Calculated properties

When SnCd2S2Se in I4mm is calculated with PBEsol, the density of states within about 0.2 eV of the Fermi level is 0.167 states/eV per atom.